First-principles data

r2SCAN run on CoNi2Cu [R3m] finished: cell volume (hexagonal axes, 12 atoms) = 129.5 Å³
PBEsol run on Ga [Cmcm] finished: cell volume = 72.60 Å³, number of atoms in the cell = 4
MACE-MPA-0 (machine-learned potential) run on ordered ScGa0.5Al1.5 [R-3m] finished: cell volume (hexagonal axes, 18 atoms) = 324.6 Å³
r2SCAN run on KLiCu2Br4 [I222] finished: cell volume = 445.5 Å³, number of atoms in the cell = 16
r2SCAN run on Ca3Pt2Ga4 [C2/m] finished: cell volume (Z = 2) = 384.8 Å³, volume per atom = 21.38 Å³
PBEsol run on TiS2 [I41/amd] finished: cell volume (Z = 4) = 225.6 Å³
r2SCAN+rVV10 run on LiSr2SbTe [P63/mmc] finished: cell volume = 315.3 Å³, number of formula units Z = 2, volume per atom = 31.53 Å³
r2SCAN+U run on RbCo(SO4)2 [P-1] finished: cell volume (Z = 1) = 168.1 Å³